* Na2BiSnCl8 (P2/m): r²SCAN+rVV10 shifted to the HSE06 gap index of refraction at 41° to the a-axis for a wavelength of 589 nm 1.78, RI at 589 nm (38° from the c axis) 1.96, real part of the refractive index for E ∥ b at 589 nm 2.00
* Ga2V3HfN2 (P3m1, #156): r²SCAN + SOC mL(Hf) with spins along the a direction -0.001 μB
* Sn2Cs3GeBr9 (P-3m1, #164): r²SCAN + SOC spin splitting ΔEVB 0.00 meV, valence-band spin-splitting strength αv 0.00 eV Å, conduction-band spin-orbit splitting ΔSO 0.41 eV, conduction-band spin splitting 0.00 meV, conduction band spin splitting parameter αc 0.00 eV Å
* AlPt2YSi (P4/nmm, #129): r2SCAN free-carrier plasma energy without interband screening 4.93 eV, smallest eigenvalue of the unscreened plasma frequency tensor 3.99 eV, energy of the lowest plasmon mode 17.43 eV, quasi-static Q_LSPR (−ε1/ε2) at 633 nm 0.64, solar energy absorption of an opaque layer 38 %, visible light transmission (VLT) through a 10 nm film 42 %
* MgHg3S4 (P-43m), Li on Mg's site, in the growth that favours it most: r²SCAN+rVV10 with HSE06 band edges (remark: further charges may be stable) E_f(q = +1, EF = E_VBM) 0.32 eV, E_f(q = -1, EF = E_VBM) 1.05 eV
* PbAg2O2 (C2/c, #15), electron transport: r²SCAN + SOC (PF/τ)_max (300 K) 3.1 ×10¹⁰ W/(m K² s), (PF/τ)_max (600 K) 11 ×10¹⁰ W/(m K² s), (PF/τ)_max (900 K) 23 ×10¹⁰ W/(m K² s)
* Ca4Mg4Fe3H22 (P-43m): r²SCAN shifted to the HSE06 gap lowest photon energy with direct absorption coefficient α_dir ≥ 10 μm⁻¹ 5.72 eV, direct optical absorption coefficient α at λ = 589 nm 0.00 per μm, theoretical maximum power conversion efficiency of a 0.5 μm thick solar cell from direct absorption 0.0 %
* BaCoSi2 (Pmmn): r2SCAN net spin moment 0.00 μ_B/atom
* Pt2Ni2Zr2HfAs4 (Pm, #6): r2SCAN volume per atom 17.2 A^3/atom
* Fddd TiSi2(001) on R-3c FeBO3(0001): r²SCAN+rVV10 shortest interatomic distance across the interface 1.79 Å, potential step due to the interface dipole -2.46 eV
* Pd3Se4 (C2/m, #12), -1% uniaxial strain parallel to [100]: HSE06 volume per atom 19.4 A^3/atom
* SnZrO4 (Cmmm, #65): r2SCAN computed smallest same-k valence-to-conduction gap with SOC 2.84 eV
* GaNiBi2O6 (R3, #146), at 300 kelvin: r²SCAN+U upper cut-off frequency enclosing 50% of the integrated spectral thermal conductivity κ(ω) 43 cm⁻¹, upper cut-off frequency enclosing 90% of the integrated spectral thermal conductivity κ(ω) 106 cm⁻¹
* MnCr2S4 (C2/m): r2SCAN rms vibrational amplitude of manganese along a single axis at T = 298 K 0.100 Å, rms vibrational amplitude of chromium along a single axis at T = 298 K 0.076 Å, rms vibrational amplitude of sulfur along a single axis at T = 298 K 0.080 Å
* Zn3AgTi8 (P4/mmm, #123): r2SCAN L* 82, a* (CIELAB colour) 0.00, colour coordinate b* 4, C* (CIELAB color) 4
* Bi2GeO5 (C2/c, #15), electron transport: HSE06 + SOC Seebeck coefficient S at T = 900 K and doping concentration 1e+18 cm⁻³ -681 μV/K, Seebeck coefficient S at T = 900 K and doping concentration 1e+19 cm⁻³ -482 μV/K, Seebeck coefficient S at T = 900 K and doping concentration 1e+20 cm⁻³ -285 μV/K, Seebeck coefficient S at T = 900 K and doping concentration 1e+21 cm⁻³ -95 μV/K
* Sr2Ca2Bi2Se (I4/mmm), electrons: HSE06 + SOC Seebeck coefficient S at T = 900 K and doping concentration 1e+18 cm⁻³ -304 μV/K, Seebeck coefficient S at T = 900 K and doping concentration 1e+19 cm⁻³ -229 μV/K, Seebeck coefficient S at T = 900 K and doping concentration 1e+20 cm⁻³ -125 μV/K
* Li2HPO3·H2O (P2_1/c, #14), F-for-O substitution, 4e (0.26, 0.14, 0.25), μi from equilibrium with the host's decomposition phases: r²SCAN+rVV10 with HSE06 band edges formation energy (EF = Eg/2) 0.97 eV
* AgAlSiTe4 (I-4): r²SCAN and r²SCAN+rVV10 (remark: signs depend on the cell's orientation) linear electro-optic coefficient r41 -4.85 pm/V, linear electro-optic coefficient r63 -4.27 pm/V, linear electro-optic coefficient r51 2.12 pm/V, linear electro-optic coefficient r13 1.69 pm/V
* PbNiSe2O6 (Cmc2_1, #36): r²SCAN+U F_vib(50 K) 60 meV atom⁻¹, F_vib(100 K) 58 meV atom⁻¹, F_vib(200 K) 44 meV atom⁻¹, F_vib(298 K) 23 meV atom⁻¹, F_vib(600 K) -80 meV atom⁻¹, F_vib(1000 K) -272 meV atom⁻¹
* amorphous Al0.32P0.23Si0.23B0.22O1.845: r²SCAN+rVV10 (remark: a learned potential made the glass) harmonic lattice specific heat CV at 500 K 1.01 kJ/(kg K), harmonic lattice specific heat CV at 600 K 1.08 kJ/(kg K)
* Ga6Al7 (C2/m): r2SCAN small-sphere absorption in water over the 400–700 nm range 2.7 μm²/μm³, small-sphere absorption in water over the 700–1350 nm range 0.78 μm²/μm³
* PuLi2Cs2S4 (C2/m, #12): r²SCAN+rVV10 electron effective mass along b 4.1 mₑ, electron effective mass in a direction tilted 23 degrees from the c axis 41 mₑ, electron effective mass me* at 10° to [101] 44 mₑ
* Na2Zn2GeSn (P-6m2, #187): PBEsol mass per unit volume 4.966 g/cm^3, nearest-neighbor distance averaged over all atoms 2.787 Å, unit-cell parameter a 4.556 Å, cell length c 6.847 Å, average nearest-neighbor distance at the 12-coordinate Na site 3.139 Å
* C20H32Ag2N6O6P2 (P-1, #2): r²SCAN+rVV10 pressure derivative of the band gap -140 meV/GPa, computed V(dE_g/dV) 2.61 eV, computed direct-gap volume deformation potential aV 2.57 eV, hydrostatic bulk modulus 18.6 GPa
* AlZr3C (Pm-3m, #221): OFR2 volume per atom 18.2 A^3/atom
* Ti4VIn3 (P4/mmm): r2SCAN electronic density of states at the Fermi level N(EF) 0.65 per eV per atom
* VMoO5 (Cm), at 300 K: r²SCAN+U median group velocity vg of the heat carriers in the most thermally resistive direction 2.0 km s⁻¹, median lifetime of the phonons responsible for heat conduction along the hardest heat-flow direction 12 ps
* OsInO4 (P2_1/c, #14): r2SCAN energy of the lowest non-altermagnetic order relative to the lowest altermagnetic order -2.1 meV per magnetic atom
* ScPtNi2 (P4/mmm), at 10 GPa: r2SCAN unit-cell parameter a 3.739 Å, cell length c 3.707 Å, mass per unit volume 11.45 g/cm^3, nearest-neighbor distance averaged over all atoms 2.633 Å, average nearest-neighbor distance at the 12-coordinate Ni site 2.636 Å
* Y2MgAu4Zn3 (P-4m2): r2SCAN real part of the relative permittivity at 633 nm -12, absorptive part ε2 of the complex permittivity for 633 nm light 8.1
* Tb2Co3Si5 (C2/c): r2SCAN mean Tb Bader volume 15.3 Å3, mean Co Bader volume 13.9 Å3, mean Si Bader volume 14.9 Å3